Simulation summary

r2SCAN with spin-orbit coupling run on tetragonal Ba₄Bi₂O (No. 107) finished: r2SCAN+SOC band gap = 0.37 eV